| Compound | Space group | Theory | Result |
|---|---|---|---|
| Pb<sub>3</sub>SnSSe<sub>3</sub> | #8 | MACE-MPA-0 (machine-learned potential) | G<sub>Hill</sub> 20.74 GPa; VRH-averaged elastic modulus E 53.78 GPa; Poisson's ratio (Voigt–Reuss–Hill average) 0.297; polycrystalline P-wave velocity 3.146 km/s; speed of sound (shear waves, polycrystal) 1.691 km/s; Debye temperature Θ<sub>D</sub> from the average sound velocity 183.2 K |
| ordered Ta<sub>1.5</sub>Nb<sub>0.5</sub>Mo | #123 | PET-OMat-S (machine-learned potential) | G<sub>Hill</sub> 47.25 GPa; VRH-averaged elastic modulus E 131.6 GPa; C11 303.8 GPa; C12 162.3 GPa; C13 155.6 GPa; C33 291.5 GPa |